crystal & space group & functional & result \\
\hline
trieuropium tetrasulfide & I$\bar{4}$3d & PBE0 & volume of the conventional unit cell (28 atoms) 628.3 Å³ \\
Th3Co3SnPb2 & Amm2 & DFT-r2SCAN & cell volume 390.3 Å³; number of formula units Z 2; volume per atom 21.69 Å³ \\
SiGe3C4 & Amm2 & DFT-PBEsol & unit cell volume 192.7 Å³; number of formula units Z 2 \\
cadmium dichloride & R$\bar{3}$m & rev-vdW-DF2 & volume of the conventional unit cell (hexagonal axes, 9 atoms) 224.1 Å³ \\